DFT results

BaRhIn5 in P4/mmm by DFT (r2SCAN) → energy above the convex hull 107 meV per atom, cohesion energy 3.20 eV per atom, electronic density of states at the Fermi level N(E$_{F}$) 0.32 per eV per atom, bare electronic specific heat coefficient γ 5.25 mJ/(mol K²), calculated density 7.45 g/cm^3
LaMgFe$_{4}$ in F$\bar{4}$3m by DFT (r2SCAN) → energy above the convex hull 224 meV per atom, cohesion energy 3.87 eV per atom, electronic density of states at the Fermi level N(E$_{F}$) 0.55 per eV per atom, bare electronic specific heat coefficient γ 7.74 mJ/(mol K²), calculated density 6.58 g/cm^3
LiScGe in P$\bar{6}$2m by DFT (r2SCAN) → energy above the convex hull 0.0 meV per atom, cohesion energy 3.90 eV per atom, electronic density of states at the Fermi level N(E$_{F}$) 0.08 per eV per atom, bare electronic specific heat coefficient γ 0.57 mJ/(mol K²), calculated density 3.95 g/cm^3
MnCuGa in P6$_{3}$/mmc by DFT (r2SCAN) → energy above the convex hull 0.0 meV per atom, cohesion energy 3.51 eV per atom, electronic density of states at the Fermi level N(E$_{F}$) 0.28 per eV per atom, bare electronic specific heat coefficient γ 1.98 mJ/(mol K²), calculated density 7.57 g/cm^3
Ba3GaAlSn2 in Imm2 by DFT (r2SCAN) → energy above the convex hull 0.0 meV per atom, cohesion energy 3.42 eV per atom, electronic density of states at the Fermi level N(E$_{F}$) 0.33 per eV per atom, bare electronic specific heat coefficient γ 5.46 mJ/(mol K²), calculated density 4.98 g/cm^3, spin-orbit-corrected formation energy per atom -0.695 eV per atom
Ca$_{7}$Al$_{10}$ in R$\bar{3}$m by DFT (r2SCAN) → energy above the convex hull 8 meV per atom, cohesion energy 3.29 eV per atom, electronic density of states at the Fermi level N(E$_{F}$) 0.31 per eV per atom, bare electronic specific heat coefficient γ 12.2 mJ/(mol K²), calculated density 2.20 g/cm^3
Cs$_{2}$HgF in C2/m by r2SCAN+rVV10 → energy above the convex hull 52 meV per atom, cohesion energy 2.32 eV per atom, electronic density of states at the Fermi level N(E$_{F}$) 0.54 per eV per atom, bare electronic specific heat coefficient γ 5.08 mJ/(mol K²), calculated density 5.27 g/cm^3, spin-orbit-corrected formation energy per atom -1.539 eV per atom
Co2Ni8Rh in C2/m by DFT (r2SCAN) → energy above the convex hull 11 meV per atom, cohesion energy 4.74 eV per atom, electronic density of states at the Fermi level N(E$_{F}$) 0.94 per eV per atom, bare electronic specific heat coefficient γ 24.3 mJ/(mol K²), calculated density 9.55 g/cm^3
Sc$_{3}$Pd$_{4}$Zn$_{4}$ in Immm by DFT (r2SCAN) → energy above the convex hull 101 meV per atom, cohesion energy 3.74 eV per atom, electronic density of states at the Fermi level N(E$_{F}$) 0.51 per eV per atom, bare electronic specific heat coefficient γ 13.2 mJ/(mol K²), calculated density 7.22 g/cm^3
Co2FeGa in P4/mmm by DFT (r2SCAN) → energy above the convex hull 47 meV per atom, cohesion energy 4.44 eV per atom, electronic density of states at the Fermi level N(E$_{F}$) 0.35 per eV per atom, bare electronic specific heat coefficient γ 3.32 mJ/(mol K²), calculated density 8.80 g/cm^3
ScMg$_{2}$Au$_{3}$ in P4/mmm by DFT (r2SCAN) → energy above the convex hull 22 meV per atom, cohesion energy 3.66 eV per atom, electronic density of states at the Fermi level N(E$_{F}$) 0.40 per eV per atom, bare electronic specific heat coefficient γ 5.64 mJ/(mol K²), calculated density 10.44 g/cm^3, spin-orbit-corrected formation energy per atom -0.720 eV per atom
Cu$_{6}$Au$_{8}$Ga in R$\bar{3}$ by DFT (r2SCAN) → energy above the convex hull 90 meV per atom, cohesion energy 3.56 eV per atom, electronic density of states at the Fermi level N(E$_{F}$) 0.29 per eV per atom, bare electronic specific heat coefficient γ 10.1 mJ/(mol K²), calculated density 13.86 g/cm^3, spin-orbit-corrected formation energy per atom 0.009 eV per atom
Y$_{2}$Zn in I4/mmm by DFT (r2SCAN) → energy above the convex hull 28 meV per atom, cohesion energy 3.48 eV per atom, electronic density of states at the Fermi level N(E$_{F}$) 0.81 per eV per atom, bare electronic specific heat coefficient γ 5.70 mJ/(mol K²), calculated density 5.11 g/cm^3
Hf$_{2}$Ni$_{6}$Ga in P$\bar{3}$m1 by DFT (r2SCAN) → energy above the convex hull 91 meV per atom, cohesion energy 5.26 eV per atom, electronic density of states at the Fermi level N(E$_{F}$) 0.47 per eV per atom, bare electronic specific heat coefficient γ 9.90 mJ/(mol K²), calculated density 10.98 g/cm^3, spin-orbit-corrected formation energy per atom -0.427 eV per atom
Hf$_{3}$Si in Pm$\bar{3}$m by DFT (r2SCAN) → energy above the convex hull 307 meV per atom, cohesion energy 6.22 eV per atom, electronic density of states at the Fermi level N(E$_{F}$) 0.60 per eV per atom, bare electronic specific heat coefficient γ 5.68 mJ/(mol K²), calculated density 12.17 g/cm^3, spin-orbit-corrected formation energy per atom -0.285 eV per atom
Cs2AgNiCl6 in I4/mmm by r2SCAN+U+rVV10 → energy above the convex hull 48 meV per atom, electronic density of states at the Fermi level N(E$_{F}$) 0.06 per eV per atom, bare electronic specific heat coefficient γ 1.5 mJ/(mol K²), calculated density 4.19 g/cm^3